Calculations on the (110) surface of Sc4AsSe4 (space group I4/m) (6.0 Å film) with r²SCAN yield a γ_surf of 1.0 J m⁻².
Calculations on a (110)-oriented surface of Ta2N (space group P42/mnm) with r²SCAN (remark: perhaps lowered by a distortion) yield a γ_surf of 2.7 J m⁻².
Calculations on a (211)-oriented surface of SrPd4Si2 (space group P42/mnm) with r²SCAN yield a γ_surf of 1.1 J m⁻².
With r2SCAN+rVV10, we obtain for a (30-1)-oriented surface of BiSc3S6 (space group P21/m) a γ_surf of 0.6 J m⁻².
With r²SCAN, we obtain for a (100)-oriented surface of Hf2CuGe2 (space group C2/m) (8.9 Å film) a γ_surf of 1.9 J m⁻².
Calculations on the (010) surface of NbCrTe5 (space group P21/m) (9.3 Å film) with HSE (remark: doubtful: it includes the strain energy of another functional's geometry) yield a γ_surf of 0.6 J m⁻².
Calculations on a (211)-oriented surface of L12 ZrPt3 with r²SCAN yield a γ_surf of 2.2 J m⁻².
With r²SCAN, we obtain for a (101)-oriented surface of BaBiO2Cl (space group Cmcm) (outermost layer O, subsurface BaBiCl) a γ_surf of 0.7 J m⁻².
With r²SCAN, we obtain for a (10-11)-oriented surface of CaZn2Bi2 (space group P-3m1) (10.4 Å film) a γ_surf of 0.3 J m⁻².
Calculations on a (10-11)-oriented surface of PdBi (space group P63/mmc) with r²SCAN yield a γ_surf of 0.8 J m⁻².
Calculations on a (110)-oriented surface of Zr3TaSi2 (space group Fmm2) (4.5 Å film) with rMS-RPBEl (remark: doubtful: it includes the strain energy of another functional's geometry) yield a γ_surf of 2.0 J m⁻².
Calculations on the (100) surface of BiInO3 (space group Pna21) (6.0 Å film) with PBEsol+D3 (remark: doubtful: it includes the strain energy of another functional's geometry) yield a γ_surf of 1.2 J m⁻².
With r²SCAN, we obtain for a (10-11)-oriented surface of Sc4PtAg2In (space group R-3m) (outermost layer a half-occupied layer of In, subsurface Sc) a γ_surf of 1.4 J m⁻².
Calculations on the (101) surface of Nb5AlSn2 (space group I4/mcm) with r²SCAN yield a γ_surf of 1.9 J m⁻².
Calculations on a (210)-oriented surface of ordered Hg0.25Zn0.75O (space group Pmn21) with r²SCAN yield a γ_surf of 0.9 J m⁻².
Calculations on a (001)-oriented surface of CsTiTe2 (space group C2/c) (8.8 Å film) with r2SCAN+D3(BJ) (remark: doubtful: it includes the strain energy of another functional's geometry) yield a γ_surf of 0.6 J m⁻².
Calculations on a (110)-oriented surface of Heusler ScPd2Sn with r²SCAN yield a γ_surf of 1.2 J m⁻².
Calculations on the (11-20) surface of Cs2PtF6 (space group P-3m1) (12.4 Å film) with HSE yield a γ_surf of 0.3 J m⁻².
With HSE, we obtain for a (100)-oriented surface of Ni5Ge (space group C2/m) (14.7 Å film) (remark: doubtful: it includes the strain energy of another functional's geometry) a γ_surf of 1.7 J m⁻².
With r2SCAN+U, we obtain for a (110)-oriented surface of Ni3Sb4O6F6 (space group I-43m) (outermost layer a half-occupied layer of Ni2F2, subsurface Sb) a γ_surf of 0.7 J m⁻².
Calculations on the (-111) surface of Ca7Zn24GeO32 (space group P1) with r²SCAN (remark: may be polar) yield a γ_surf of 0.9 J m⁻².
With GGA-PBEsol, we obtain for a (0001)-oriented surface of Fe2Ir3 (space group R-3m) (10.6 Å film) a γ_surf of 2.1 J m⁻².
With r2SCAN+D4, we obtain for a (10-10)-oriented surface of LiCdBi (space group P63mc) a γ_surf of 0.4 J m⁻².
Calculations on the (110) surface of Na3Li3Sb2F12 (space group Ia-3d) with r2SCAN+rVV10 yield a γ_surf of 0.2 J m⁻².
With r²SCAN, we obtain for a (100)-oriented surface of Ga2OF4 (space group P21/c) a γ_surf of 0.7 J m⁻².
Calculations on a (-111)-oriented surface of LiNb2O5 (space group P1) with r²SCAN yield a γ_surf of 0.9 J m⁻².
With r²SCAN, we obtain for a (221)-oriented surface of Hf2MoSi2 (space group P4/mbm) a γ_surf of 2.4 J m⁻².
With r2SCAN+rVV10, we obtain for a (10-2)-oriented surface of Zn3Mo2O9 (space group P21/m) a γ_surf of 0.6 J m⁻².
With r²SCAN, we obtain for the (30-31) surface of LiHg3 (space group P63/mmc) a γ_surf of 0.4 J m⁻².
Calculations on the (110) surface of Li2AuGa (space group F-43m) with r²SCAN yield a γ_surf of 0.9 J m⁻².
With r2SCAN+U, we obtain for a (10-14)-oriented surface of Mn3MoO6 (space group R3) a γ_surf of 0.9 J m⁻².
With r²SCAN, we obtain for a (001)-oriented surface of Ir3Si4 (space group Pnma) (outermost layer Ir, subsurface Si and IrSi) a γ_surf of 2.0 J m⁻².